Calculated properties

Formula, Symmetry, Functional, Remark, Result
SnCsCl3, "Pnma, No. 62", r2SCAN+rVV10, -, cell volume V (20 atoms) 623.6 Å³
GaNiTa, "P-6m2, No. 187", r2SCAN, -, cell volume V (Z = 1) 42.31 Å³
half-Heusler BiRhZr, -, r2SCAN, -, cell volume V 262.9 Å³; number of formula units Z 4; volume per atom 21.91 Å³
TaSbO5, "I4mm, No. 107", PBE, -, cell volume V (Z = 2) 265.3 Å³
InScO3, Imma, optB88-vdW, -, cell volume V 251.1 Å³; number of formula units Z 4; volume per atom 12.56 Å³
Ga2MnSi, Fm-3m, PET-OMat-S (machine-learned potential), not the ground state, cell volume V 262.7 Å³; number of atoms in the cell 16
AuLaOSe, "P4/nmm, No. 129", LDA, -, cell volume V 147.4 Å³; number of atoms in the cell 8
SnHgAgLiS3Te, "P1, No. 1", r2SCAN, -, cell volume V (Z = 1) 206.4 Å³